Calculated properties

scattering in proportion to the density of states in r2SCAN with spin-orbit coupling gives Na2CeP2 (space group P-3m1) (temperature: 600) an undoped Seebeck coefficient at 600 K (scattering rate proportional to the DOS) of 745 μV/K.